formula & symmetry & system & theory & dopant donor level below the conduction-band bottom, by HSE06 [eV] & defect's acceptor level by HSE06, above the valence-band top [eV] & defect's deepest level by HSE06, from the nearer band edge [eV] \\
\hline
Sr2NbO4Cl & No. 57 & fluorine incorporated on the oxygen sublattice & the study of a defect in HSE06 (on r2SCAN's structures) & 1.74 & 4.98 & 1.74 \\